Computed values

pyrochlore samarium stannate, at 600 K
functional: r²SCAN
median free path (heat carriers): 40 nm
median speed (heat carriers): 3.4 km/s
median lifetime (heat carriers): 9.1 ps

tetragonal ordered Ga$_{0.5}$Al$_{0.5}$P (space group No. 115), aluminum monovacancy (V$_{Al}$), in the growth that favours it most
functional: r²SCAN with HSE06 band edges
remark: further charges may be stable
formation energy with Fermi level at valence band top (charge -3): 7.56 eV

trigonal Bi$_2$ZnMgBa (space group No. 156)
functional: r²SCAN+rVV10
quadrupole coupling size (Mg): 0.620 MHz
highest NQR line (Mg): 0.186 MHz
field gradient Vzz (Zn): -0.38 ×10²¹ V/m²
field gradient's asymmetry (Zn): 0.00
quadrupole coupling size (Zn): 1.12 MHz
highest NQR line (Zn): 0.336 MHz

RuAl (100) [Pm$\bar{3}$m]/CoO (100) [Fm$\bar{3}$m] interface
functional: r²SCAN+rVV10
shortest distance across: 2.06 Å
interface dipole: 0.643 eV

cubic HgMgK$_2$F$_6$ (space group No. 225)
functional: r²SCAN
calculated least direct gap: 3.78 eV
calculated band gap with spin-orbit coupling: 3.66 eV

orthorhombic AlSrBa (space group No. 63)
functional: r²SCAN
magnetisation: 0.047 T
spin polarisation at Fermi level: -10 %

Nb0.75Hf0.25B2 (space group P6/mmm), random alloy
functional: r²SCAN
mixing energy: 0.2 meV/atom
interaction parameter: 0.003 eV per shared site
density: 8.02 g/cm³
volume above Vegard's law: -0.1 %

monoclinic NpNa$_2$SbTe$_4$ (space group No. 10)
functional: HSE
calculated least direct gap: 1.61 eV